Computed values

As measured, unstrained GeO2 (amorphous) has a refractive index of 1.6176 (at 486 nm). alpha-cristobalite GeO2 [P41212] (+1% biaxial strain in the (110) plane) was studied in HSE06+BSE, where its binding energy E_bind of the lowest momentum-direct exciton equals 0.900 eV and its real part of the complex refractive index at 589 nm with excitonic effects equals 1.768.